Task: estimate the r²SCAN+rVV10 result for tetragonal ordered Na1.5Li0.5Te in P-4m2, tetragonal.
Answer: nearest neighbours (Li–Te) 3.02 Å and nearest neighbours (Na–Te) 3.02 Å